DFT results

Formula; Space group; Case; Theory; Remark; ΔH_sol (elemental solute reference) [eV]
tetragonal ScSbSe; P4/nmm, no. 129; dilute Al impurity; r2SCAN; "it replaces Sb; with a chemical potential of 0.0 eV for the replaced atom"; 0.62
Ta₂GaC MAX phase; P6₃/mmc, no. 194; dilute Al impurity; r2SCAN; "it replaces Ga; with a chemical potential of -0.21 eV for the replaced atom"; -0.21
hexagonal Zr₂Fe₃Si; P6₃/mmc, no. 194; dilute Ga impurity; r2SCAN; "it replaces Si; with a chemical potential of -1.6 eV for the replaced atom"; -0.80
orthorhombic Co₃Ga₂Ge; Cmmm, no. 65; dilute P impurity; r2SCAN; "it replaces Ge; with a chemical potential of -0.21 eV for the replaced atom"; -0.60
hexagonal WC; P6̄m2, no. 187; dilute Cu impurity; r2SCAN; "it replaces W; with a chemical potential of -0.35 eV for the replaced atom"; 4.23
tetragonal TiNbN₂; P4/mmm, no. 123; dilute Ba impurity; r2SCAN; "it replaces Ti; with a chemical potential of -2.86 eV for the replaced atom"; 3.57
tetragonal YPd₂Ge₂; I4/mmm, no. 139; dilute S impurity; r2SCAN; "it replaces Ge; with a chemical potential of -0.35 eV for the replaced atom"; -0.38
trigonal Co₂AlSi₂; P3̄m1, no. 164; dilute B substitutional on Si (B_Si); r2SCAN; with a chemical potential of -0.2 eV for the replaced atom; 1.98
insizwaite (PtBi₂); -; dilute Ir impurity; r2SCAN+rVV10; "it replaces Pt; with a chemical potential of -0.8 eV for the replaced atom"; 0.00
orthorhombic LaNi₂Al₃; Cmcm, no. 63; dilute Si impurity; r2SCAN; "it replaces Al; with a chemical potential of -0.96 eV for the replaced atom"; -1.24
osbornite (TiN); -; dilute Ga impurity; r2SCAN; "it replaces Ti; with a chemical potential of -2.86 eV for the replaced atom"; 1.47
orthorhombic Ti₄BN₂; Cmcm, no. 63; dilute Ir impurity; r2SCAN; "it replaces B; with a chemical potential of -1.49 eV for the replaced atom"; 0.20